First-principles data

Mn3V2O8 (Cmce), at 600 K; r2SCAN+U; lattice thermal conductivity within one 100 nm grain (a): 2.0 W/(m K); lattice thermal conductivity within one 100 nm grain (b): 1.7 W/(m K); lattice thermal conductivity within one 100 nm grain (c): 2.0 W/(m K)
Co3FeS4 (P-43m); r2SCAN; interband ε2 (3 eV): 6.1; interband ε2 (5 eV): 2.6
TlMn(SO4)2 (P-1); HSE06; computed band gap: 2.77 eV
CaYbGe2N4 (I-4); r2SCAN; energy above hull: 54 meV/atom; cohesive energy: 4.66 eV/atom; density: 6.53 g/cm³; formation energy with spin-orbit coupling: -0.767 eV/atom
HfRuPdGa (I-4m2); r2SCAN; resistivity times mean free path along worst axis: 106 ×10⁻¹⁶ Ω m²
MgZn2Al6 (C2/m); r2SCAN; mean Bader basin volume (Mg): 5.9 Å³; mean Bader basin volume (Zn): 19.0 Å³; mean Bader basin volume (Al): 17.1 Å³
ordered Cs0.75K0.25I (Cmmm); r2SCAN+rVV10; field gradient Vzz (K): 0.24 ×10²¹ V/m²; field gradient's asymmetry (K): 0.39; quadrupole coupling size (K): 0.343 MHz; highest NQR line (K): 0.176 MHz
Hg2(H4TeO6)(H6TeO6)·2H2O (P-1); r2SCAN+rVV10; bulk modulus: 22 GPa
monoclinic lanthanum tantalate (P21/c); GW (G0W0 from r2SCAN); computed least direct gap: 5.61 eV; quasiparticle weight at valence top: 0.76; quasiparticle weight at conduction bottom: 0.81; computed band gap with spin-orbit coupling: 5.45 eV; computed least direct gap with spin-orbit coupling: 5.55 eV
a-HfO2 with a crystalline Re3Ru metal gate; r2SCAN with HSE06 band edges (remark: a learned potential made the glass; doubtful); hole barrier: 3.593 eV
TaNb2Fe5B2 (P4/mbm); r2SCAN; electrons per atom (filled shells, Ta 5d): 4.0; band centre from the Fermi level (filled shells, Ta 5d): -2.98 eV; electrons per atom (filled shells, Nb 4d): 4.2; band centre from the Fermi level (filled shells, Nb 4d): -2.91 eV; electrons per atom (filled shells, Fe 3d): 6.9; band centre from the Fermi level (filled shells, Fe 3d): -2.23 eV
Al3GaP4S12Se4 (P1); r2SCAN; volume: 23.7 Å³ per atom